DFT results

Formula	Symmetry	Method	Result
TiIrGe	P6$_{3}$/mmc	SCAN+rVV10	cell volume (Z = 2) 86.73 Å³
Ce2AuO4	I4/mmm	SevenNet-l3i5 (machine-learned potential)	cell volume (14 atoms) 206.1 Å³
Ba$_{2}$YInSe$_{5}$	Cmc2$_{1}$	r2SCAN+rVV10	cell volume (Z = 4) 1070 Å³
elpasolite Rb$_{2}$NaYF$_{6}$	Fm$\bar{3}$m	DFT (r2SCAN)	cell volume (40 atoms) 688.8 Å³
Ba$_{7}$Ru$_{8}$O$_{32}$	P$\bar{4}$	DFT (r2SCAN)	cell volume 800.4 Å³; number of atoms in the cell 47; volume per atom 17.03 Å³
Cr3Si-type Nb$_{3}$Sb	-	DFT (r2SCAN)	cell volume (8 atoms) 147.0 Å³; volume per atom 18.38 Å³
Ta$_{8}$Rh	I4/mmm	r2SCAN+SOC	cell volume 313.7 Å³; number of formula units Z 2; volume per atom 17.43 Å³
Ga$_{5}$AlSb$_{6}$	P3m1	LAK	cell volume 369.0 Å³; number of atoms in the cell 12
PtAg$_{2}$Au$_{2}$	Cm	hybrid DFT (HSE06)	cell volume (10 atoms) 170.0 Å³; volume per atom 17.00 Å³
SrCuSb$_{2}$	P4/nmm	DFT (r2SCAN)	cell volume (8 atoms) 211.4 Å³
KTlCdSnTe$_{4}$	I222	revTPSS	cell volume 527.7 Å³; number of formula units Z 2
AlBN2	Pmc21	WC	cell volume 64.58 Å³; number of formula units Z 2; volume per atom 8.072 Å³
barium zirconium selenide (BaZrSe$_{3}$)	Pnma	DFT (r2SCAN)	cell volume 570.4 Å³; number of atoms in the cell 20
Al$_{3}$InPAsSb$_{2}$	Amm2	DFT-PBEsol	cell volume 423.5 Å³; number of formula units Z 2
Sc$_{2}$Co	I4/mcm	AM05	cell volume 214.8 Å³; number of formula units Z 4; volume per atom 17.90 Å³
LuFeSi	P4/nmm	DFT (r2SCAN)	cell volume 98.91 Å³; number of formula units Z 2; volume per atom 16.48 Å³
WReS$_{4}$	P$\bar{6}$m2	rVV10	cell volume (Z = 1) 111.4 Å³; volume per atom 18.56 Å³
Ba$_{2}$MgBi$_{6}$	Fm$\bar{3}$m	r2SCAN+rVV10	cell volume (36 atoms) 1214 Å³
Cs$_{6}$Ni$_{2}$O$_{7}$	C2/m	DFT (r2SCAN)	cell volume (Z = 2) 701.7 Å³
LaNi2Zn	P63/mmc	DFT-PBEsol	cell volume (Z = 6) 377.6 Å³
RuWO$_{5}$	I4mm	DFT-PBEsol	cell volume 235.2 Å³; number of formula units Z 2; volume per atom 16.80 Å³
potassium metaborate (KBO$_{2}$)	R$\bar{3}$c	DFT (r2SCAN)	cell volume (hexagonal axes, Z = 18) 1020 Å³; volume per atom 14.17 Å³
ordered In$_{0.5}$Ga$_{0.5}$P	Cm	DFT-PBEsol	cell volume (24 atoms) 541.6 Å³
MgHfZnCd	Pmmm	DFT-PBEsol	cell volume (4 atoms) 74.79 Å³
HfMoCP	P3m1	DFT-PBEsol	cell volume 53.69 Å³; number of formula units Z 1
K$_{2}$PbCuCl$_{6}$	Fm$\bar{3}$m	revPBE	cell volume (Z = 4) 1210 Å³
ZrV$_{2}$S	Cmcm	DFT-PBEsol	cell volume (Z = 4) 229.4 Å³; volume per atom 14.34 Å³
CrF2	P21/c	PBE+U	cell volume (6 atoms) 83.40 Å³
TiAu8	I4/mmm	DFT (r2SCAN)	cell volume (18 atoms) 313.0 Å³; volume per atom 17.39 Å³
Cd$_{3}$BeS$_{4}$	I$\bar{4}$2m	hybrid DFT (HSE06)	cell volume (16 atoms) 353.1 Å³
barium pernitride (BaN$_{2}$)	I4/mmm	hybrid DFT (HSE06)	cell volume (Z = 2) 110.6 Å³
MgAg	R$\bar{3}$m	DFT-PBE	cell volume (hexagonal axes) 114.1 Å³; number of formula units Z 3; volume per atom 19.01 Å³